Simulation summary

Yb3Cu6Sn5 (space group No. 71) by DFT (r2SCAN) -> unscreened plasma energy of the conduction electrons 3.45 eV, minimum Drude plasma frequency over polarization directions 3.18 eV, lowest-energy plasmon 13.63 eV, plasmonic figure of merit −ε′/ε″ at 633 nm 0.17, absorptance averaged over the solar spectrum in the opaque limit 42 %, light transmittance τ_v of a 10 nm layer 26 %